CaCu6O8 (calcium copper oxide) [Fm-3m], (111) surface plane by r2SCAN → energy of adsorption of H2O (r²SCAN meta-GGA) -0.58 eV